Calculated properties

r2SCAN meta-GGA predicts that AuIrTi in C2/m, no. 12 has a cell volume V (12 atoms) of 190.0 Å³ and a volume per atom of 15.84 Å³.
r2SCAN+rVV10 gives RbYHgS3 in P21/m a volume of the conventional unit cell of 342.4 Å³ and a number of formula units Z of 2.
DFT (PBE) predicts that AuBa$_{3}$ in R$\bar{3}$m, no. 166 has a unit cell volume (hexagonal axes, Z = 3) of 653.3 Å³ and a volume per atom of 54.44 Å³.
DFT (PBEsol) predicts that K2CuBiI6 in Fm-3m has a cell volume of 1572 Å³ and a number of atoms in the cell of 40.